First-principles data

1. Ti$_{2}$CO (I4$_{1}$/amd): r²SCAN volume of the unit cell (16 atoms) 159.4 Å³
2. SmAlO3 (Pnma): BEEF-vdW volume of the unit cell 216.2 Å³, number of atoms in the cell 20
3. La$_{3}$Si$_{2}$F (P-4m2): PET-MAD-S 1.6 (machine-learned potential) volume of the unit cell 167.3 Å³, number of formula units Z 1, volume per atom 27.88 Å³
4. strontium titanate (SrTiO$_{3}$) (P6$_{3}$/mmc): rigid-ion Morse (force field) volume of the unit cell 377.3 Å³, number of formula units Z 6, volume per atom 12.58 Å³